DFT results

Within r2SCAN meta-GGA, Sr<sub>3</sub>YTi<sub>2</sub>O<sub>9</sub> in #164 is found to have a computed whole band gap of the insulating spin of 3.45 eV.
Within r2SCAN meta-GGA, Cs3Ag2InF9 in P-3m1 is found to have a computed whole band gap of the insulating spin of 3.05 eV.
Within r2SCAN meta-GGA, Ba<sub>3</sub>Y<sub>2</sub>TcO<sub>9</sub> in #164 is found to have a computed whole band gap of the insulating spin of 1.60 eV.
Ba<sub>3</sub>PtO<sub>5</sub> in #127 was studied in r2SCAN meta-GGA, where its computed whole band gap of the insulating spin equals 3.87 eV.
Mn<sub>3</sub>O<sub>5</sub> in #2 was studied in r2SCAN+U, where its computed whole band gap of the insulating spin equals 3.73 eV.
TlNi<sub>2</sub>IrO<sub>6</sub> in #146 was studied in r2SCAN+U, where its computed whole band gap of the insulating spin equals 1.19 eV.
Fr2AlTe3O12 in R-3m was studied in r2SCAN meta-GGA, where its computed whole band gap of the insulating spin equals 2.11 eV.